DFT results

Task: estimate the r²SCAN result for intermetallic CoAg₆Sn (Pmmm).
Answer: volume of the unit cell (80 atoms) 1375 Å³

Task: estimate the rev-vdW-DF2 result for GeSb2S4 (R-3m).
Answer: unit-cell volume (hexagonal axes, 21 atoms) 469.2 Å³

Q: What does r2SCAN+rVV10 give for Ca₄BiSbS (Cmcm)?
A: The cell volume V (28 atoms) is 868.6 Å³.

Task: estimate the SevenNet-l3i5 (machine-learned potential) result for Li₃UO₄ (lithium uranium oxide) (Pmmm).
Answer: unit-cell volume (8 atoms) 96.12 Å³